Ba₃SrZn₂W₂O₁₂ [R3m, no. 160]
functional: DFT (r2SCAN)
elastic constant (C11): 247 GPa
elastic constant (C12): 102 GPa
elastic constant (C13): 86.1 GPa
elastic constant (C33): 262 GPa
elastic constant (C44): 56.0 GPa
elastic constant (C14): -22.0 GPa